Computed values

At the DFT-PBEsol level, Na1 Rb1 Te1 (F-43m) shows a unit cell volume of 500.7 Å³ and a number of formula units Z of 4.
According to r2SCAN+rVV10, cinnabar-type HgSe (P3221) has a volume of the unit cell of 158.3 Å³ and a number of atoms in the cell of 6.
At the DFT-PBEsol level, tetragonal diplatinum silicide shows a cell volume of 91.74 Å³ and a number of formula units Z of 2.
According to DFT-r2SCAN, La1 Na1 Sr2 Te4 (P2/m) has a cell volume (Z = 1) of 288.9 Å³ and a volume per atom of 36.12 Å³.